Simulation summary

KPa₂S₃ (P6₃/mmc, #194) was studied in r2SCAN, where its net magnetic moment equals 0.94 μB/formula unit.
Within r2SCAN, ZnGa₂GeO₆ (R3, #146) is found to have a net magnetic moment of 0.00 μB/formula unit.
Within r2SCAN, ThPt2Cu (Pnma) is found to have a net magnetic moment of 0.00 μB/formula unit.
Within PBEsol, Ac₂O₃ (C2/m, #12) is found to have a net magnetic moment of 0.00 μB/formula unit.
Ca₂Ni₇AlP₃ (I-4m2, #119) was studied in r2SCAN, where its net magnetic moment equals 0.00 μB/formula unit.
Within r2SCAN, Zr7Al6C11 (R-3m) is found to have a net magnetic moment of 0.00 μB/formula unit.
Within optB86b-vdW, Ge₂As₂Te₅ (P-3m1, #164) is found to have a net magnetic moment of 0.00 μB/formula unit.
Ca3AuRuO6 (R-3c) was studied in r2SCAN, where its net magnetic moment equals 0.00 μB/formula unit.
Within rVV10, DySBr (Pmmn, #59) (remark: other calculations of this phase find no net moment) is found to have a net magnetic moment of 5.00 μB/formula unit.
Ti₃WMo₂B₄ (Amm2, #38) was studied in r2SCAN, where its net magnetic moment equals 0.00 μB/formula unit.
Within LDA, FePt₃Ni₂ (Cmmm, #65) is found to have a net magnetic moment of 5.34 μB/formula unit.
Within r2SCAN, Zr₃As (Pnma, #62) is found to have a net magnetic moment of 0.00 μB/formula unit.
Within r2SCAN, Ca3Ta2Nb4O12 (Pmm2) is found to have a net magnetic moment of 0.00 μB/formula unit.
ScCoSn (Pnma, #62) was studied in r2SCAN, where its net magnetic moment equals 0.00 μB/formula unit.
CsMgScSe₃ (Cmcm, #63) was studied in HSE06, where its net magnetic moment equals 0.00 μB/formula unit.
Li2Mg8Sn5 (Imm2) was studied in PBE, where its net magnetic moment equals 0.00 μB/formula unit.